Simulation summary

| compound | symmetry | method | result |
|---|---|---|---|
| IrSi | P213 | PET-MAD-S 1.6 (machine-learned potential) | unit-cell volume (Z = 4) 106.7 Å³; volume per atom 13.34 Å³ |
| trigonal Mg$_{6}$S$_{5}$Se | P$\bar{3}$m1 | HSE06 hybrid DFT | unit-cell volume (Z = 1) 215.8 Å³ |
| α-Sn | - | GFN1-xTB (tight binding) | unit-cell volume 275.4 Å³; number of atoms in the cell 8 |
| tetragonal Zr$_{3}$Si | P4$_{2}$/n | DFT (PBEsol) | unit-cell volume 639.4 Å³; number of formula units Z 8; volume per atom 19.98 Å³ |